DFT results

| Compound | Space group | System | Theory | Remark | Result |
|---|---|---|---|---|---|
| Ru2NiAl2(110) | #107 | 6.2 Å film | DFT (r2SCAN) | - | ⟨d_NN⟩ 2.478 Å; slab thickness d between the centres of the outermost atoms 4.337 Å; shortest interatomic distance 2.384 Å |
| Ca3Mg4Y2(11-20) | #164 | 11.0 Å film | DFT (r2SCAN) | - | ⟨d_NN⟩ 3.252 Å; slab thickness d between the centres of the outermost atoms 8.637 Å; shortest interatomic distance 3.167 Å |
| Ba3SrGa4Si4 | #187 | -2.25% uniaxial strain along [0001], other dimensions held | DFT-PBEsol | - | ⟨d_NN⟩ 2.754 Å |
| Ag2ZnSnS4 | I-42m | +1% biaxial strain in the (110) plane, other dimensions held | hybrid DFT (HSE06) | - | ⟨d_NN⟩ 2.441 Å; shortest bond length from Ag to its first coordination sphere 2.585 Å; maximum first-shell bond length around silver 2.589 Å |
| cubic perovskite TlNiF3 | Pm-3m | +2% biaxial strain in the (110) plane, other dimensions held | hybrid DFT (HSE06) | - | ⟨d_NN⟩ 2.250 Å; shortest bond length from Ni to its first coordination sphere 2.079 Å; maximum first-shell bond length around nickel 2.100 Å |
| CaMgPH | #166 | +2% biaxial strain in the (11-20) plane, other dimensions held | hybrid DFT (HSE06) | - | ⟨d_NN⟩ 2.284 Å; shortest bond length from P to its first coordination sphere 2.535 Å; maximum first-shell bond length around phosphorus 2.548 Å |
| Ru2NiCuAl2 | #99 | +1% uniaxial strain along [100], other dimensions held | DFT (r2SCAN) | - | ⟨d_NN⟩ 2.535 Å; shortest bond length from Ni to its first coordination sphere 2.475 Å; maximum first-shell bond length around nickel 2.988 Å |
| TiCu2In | #225 | on the lattice of ScCu2In | DFT-PBEsol | - | ⟨d_NN⟩ 2.737 Å; average Ti-site bond length (8 nearest neighbors) 2.737 Å |
| MgCdHg2S4 | #121 | on the lattice of MgCdHg2Se4 | DFT (r2SCAN) | - | ⟨d_NN⟩ 2.610 Å; average S-site bond length (4 nearest neighbors) 2.646 Å |
| Au4TeSe5 | #87 | on the lattice of Ag4TeSe5 | DFT-PBEsol | doubtful | ⟨d_NN⟩ 2.658 Å |
| SeS | P1 | +3% biaxial strain in the (001) plane, other dimensions held | HSE06+D3 | - | ⟨d_NN⟩ 2.144 Å; shortest bond length from S to its first coordination sphere 2.032 Å; maximum first-shell bond length around sulfur 2.207 Å |
| Co2NiSi2 | #156 | on the lattice of Pd2NiSi2 | DFT-PBEsol | - | ⟨d_NN⟩ 2.412 Å; average Co-site bond length (8 nearest neighbors) 2.508 Å |
| Fe3As2 | #164 | on the lattice of Ru3As2 | DFT-PBEsol | doubtful | ⟨d_NN⟩ 2.399 Å; average distance from the Fe site to its first coordination shell 2.474 Å |
| Ta2Si | I4/mcm | (100) surface, 6.1 Å film | DFT (r2SCAN) | - | ⟨d_NN⟩ 2.575 Å; slab thickness d between the centres of the outermost atoms 4.533 Å; shortest interatomic distance 2.522 Å |
| MgCdS2 | #115 | on the lattice of MgCdSe2 | hybrid DFT (HSE06) | - | ⟨d_NN⟩ 2.600 Å; average S-site bond length (4 nearest neighbors) 2.619 Å |
| MgZnIn | P-62m | on the lattice of MgZnAl | DFT (r2SCAN) | - | ⟨d_NN⟩ 2.634 Å; average In-site bond length (12 nearest neighbors) 2.918 Å |
| TiBi | #198 | on the lattice of ZrBi | DFT-PBEsol | - | ⟨d_NN⟩ 2.963 Å; average Ti-site bond length (13 nearest neighbors) 3.290 Å |
| TaCoAl2(110) | #123 | 10.0 Å film | DFT (r2SCAN) | - | ⟨d_NN⟩ 2.526 Å; slab thickness d between the centres of the outermost atoms 8.107 Å; shortest interatomic distance 2.427 Å |
| In2AlNP2 | I-4m2 | on the lattice of In2AlNAs2 | DFT (r2SCAN) | - | ⟨d_NN⟩ 2.352 Å; average P-site bond length (4 nearest neighbors) 2.489 Å |
| Zn2HgS2Te | Cm | on the lattice of Cd2HgS2Te | DFT-PBEsol | - | ⟨d_NN⟩ 2.529 Å; average Zn-site bond length (4 nearest neighbors) 2.573 Å |